Computed values

1. Nb₆OsPt in Pm-3: r²SCAN reflectance at 450 nm 62 %, reflectance at 550 nm 66 %, reflectance at 633 nm 67 %, reflectance at 650 nm 68 %
2. Ga₂InNi in Cmcm: r²SCAN reflectance at 450 nm 63 %, reflectance at 550 nm 67 %, reflectance at 633 nm 67 %, reflectance at 650 nm 67 %
3. AlIrO4 in Cmmm: r²SCAN reflectance at 450 nm 27 %, reflectance at 550 nm 24 %, reflectance at 633 nm 20 %, reflectance at 650 nm 19 %
4. NiAu2Zn in Fm-3m: r²SCAN reflectance at 450 nm 55 %, reflectance at 550 nm 59 %, reflectance at 633 nm 63 %, reflectance at 650 nm 63 %
5. HfPSbZr in P-3m1: r²SCAN reflectance at 450 nm 42 %, reflectance at 550 nm 44 %, reflectance at 633 nm 44 %, reflectance at 650 nm 45 %
6. Ag₂Au₃Zn₂ in Immm: r²SCAN reflectance at 450 nm 61 %, reflectance at 550 nm 66 %, reflectance at 633 nm 76 %, reflectance at 650 nm 76 %
7. B₂CrRu₅Sc₂ in P4/mbm: r²SCAN reflectance at 450 nm 56 %, reflectance at 550 nm 59 %, reflectance at 633 nm 61 %, reflectance at 650 nm 61 %
8. AuBa in Cmcm: r²SCAN reflectance at 450 nm 25 %, reflectance at 550 nm 40 %, reflectance at 633 nm 53 %, reflectance at 650 nm 55 %
9. NiSbTe₃ in C2/m: r2SCAN+rVV10 reflectance at 450 nm 57 %, reflectance at 550 nm 57 %, reflectance at 633 nm 57 %, reflectance at 650 nm 57 %
10. GaLa₂P₃Pd₄ in P-4m2: r²SCAN reflectance at 450 nm 41 %, reflectance at 550 nm 38 %, reflectance at 633 nm 48 %, reflectance at 650 nm 50 %
11. MgAg5 in C2/m: r²SCAN reflectance at 450 nm 79 %, reflectance at 550 nm 93 %, reflectance at 633 nm 95 %, reflectance at 650 nm 95 %
12. AuITe₂ in Pmma: r2SCAN+rVV10 reflectance at 450 nm 41 %, reflectance at 550 nm 49 %, reflectance at 633 nm 52 %, reflectance at 650 nm 53 %
13. La₄S₂SiTe in P2/m: r2SCAN+rVV10 reflectance at 450 nm 27 %, reflectance at 550 nm 25 %, reflectance at 633 nm 28 %, reflectance at 650 nm 29 %
14. NbSbZr₃ in C2/m: r²SCAN reflectance at 450 nm 54 %, reflectance at 550 nm 58 %, reflectance at 633 nm 59 %, reflectance at 650 nm 59 %
15. BiPd₁₄Y in P4/mmm: r²SCAN reflectance at 450 nm 54 %, reflectance at 550 nm 59 %, reflectance at 633 nm 62 %, reflectance at 650 nm 63 %
16. BaCaAg3 in Cmcm: r²SCAN reflectance at 450 nm 58 %, reflectance at 550 nm 61 %, reflectance at 633 nm 65 %, reflectance at 650 nm 66 %
17. CrPd₂Rh₅ in I4/mmm: r²SCAN reflectance at 450 nm 73 %, reflectance at 550 nm 74 %, reflectance at 633 nm 76 %, reflectance at 650 nm 76 %
18. Y2VMoSi2C in Cm: r²SCAN reflectance at 450 nm 46 %, reflectance at 550 nm 49 %, reflectance at 633 nm 52 %, reflectance at 650 nm 51 %
19. CuGaZn₂ in P4/mmm: r²SCAN reflectance at 450 nm 74 %, reflectance at 550 nm 71 %, reflectance at 633 nm 74 %, reflectance at 650 nm 74 %
20. CoIr2Zn in R3m: r²SCAN reflectance at 450 nm 63 %, reflectance at 550 nm 65 %, reflectance at 633 nm 64 %, reflectance at 650 nm 65 %
21. Au₃GaMg₄ in P4/mmm: r²SCAN reflectance at 450 nm 82 %, reflectance at 550 nm 88 %, reflectance at 633 nm 88 %, reflectance at 650 nm 89 %
22. Y6Ge2Se3S in C2/m: r²SCAN reflectance at 450 nm 29 %, reflectance at 550 nm 32 %, reflectance at 633 nm 33 %, reflectance at 650 nm 33 %
23. Ba₂Pt₄ScSn₃ in P-4m2: r²SCAN reflectance at 450 nm 46 %, reflectance at 550 nm 43 %, reflectance at 633 nm 51 %, reflectance at 650 nm 54 %
24. La₂Ni₃Si₆ in Cmmm: r²SCAN reflectance at 450 nm 46 %, reflectance at 550 nm 48 %, reflectance at 633 nm 47 %, reflectance at 650 nm 47 %
25. AuRh₂Zn₃ in P4/mmm: r²SCAN reflectance at 450 nm 53 %, reflectance at 550 nm 58 %, reflectance at 633 nm 61 %, reflectance at 650 nm 61 %
26. ScRh4Al3 in P4/mmm: r²SCAN reflectance at 450 nm 43 %, reflectance at 550 nm 50 %, reflectance at 633 nm 49 %, reflectance at 650 nm 48 %
27. Ta5FeRu4 in P4/mmm: r²SCAN reflectance at 450 nm 54 %, reflectance at 550 nm 52 %, reflectance at 633 nm 51 %, reflectance at 650 nm 51 %
28. Ir₂SiSr₂ in C2/c: r²SCAN reflectance at 450 nm 44 %, reflectance at 550 nm 43 %, reflectance at 633 nm 44 %, reflectance at 650 nm 45 %
29. Au₁₂Ge in Im-3: r²SCAN reflectance at 450 nm 59 %, reflectance at 550 nm 64 %, reflectance at 633 nm 66 %, reflectance at 650 nm 67 %
30. Bi₂PTi₄ in I4/mcm: r²SCAN reflectance at 450 nm 45 %, reflectance at 550 nm 50 %, reflectance at 633 nm 54 %, reflectance at 650 nm 55 %
31. CuGa₃Pt₂ in R-3c: r²SCAN reflectance at 450 nm 48 %, reflectance at 550 nm 60 %, reflectance at 633 nm 66 %, reflectance at 650 nm 66 %
32. Mg5Ag4Al in P4/mmm: r²SCAN reflectance at 450 nm 81 %, reflectance at 550 nm 83 %, reflectance at 633 nm 81 %, reflectance at 650 nm 80 %